AlSiS (R-3m), T/K = 300; r²SCAN+rVV10; frequency below which heat is carried in 100 nm grains (50%): 125 cm-1; frequency below which heat is carried in 100 nm grains (90%): 208 cm-1
6H-A phase of Ba3NiSb2O9, T/K = 300; r²SCAN+U; frequency below which heat is carried in 100 nm grains (50%): 69 cm-1; frequency below which heat is carried in 100 nm grains (90%): 308 cm-1
Ca3Mn2Si3O12 (I41/a), T/K = 600; r²SCAN+U; frequency below which heat is carried in 100 nm grains (50%): 91 cm-1; frequency below which heat is carried in 100 nm grains (90%): 364 cm-1
Ba2InGaS5 (Cmc21), at 300 K; r²SCAN+rVV10; frequency below which heat is carried in 100 nm grains (50%): 42 cm-1; frequency below which heat is carried in 100 nm grains (90%): 197 cm-1